Calculated properties

1. Ge5C3 [#115]: WC unit cell volume (8 atoms) 119.2 Å³
2. lithium iron nickel oxide Li3FeNi4O8 [#12]: PBE+U unit cell volume (32 atoms) 288.3 Å³